Simulation summary

BaRuZn2Ga (P4/mmm) by r²SCAN → resistivity × MFP, worst axis 26.9 ×10⁻¹⁶ Ω m²
yttrium oxytungstate (P2_12_12_1) by r2SCAN shifted to the HSE06 gap → refractive index along the a axis at 589 nm 2.14, refractive index for 589 nm light polarised parallel to the b-axis 2.10, refractive index n in the crystallographic c direction at λ = 589 nm 2.11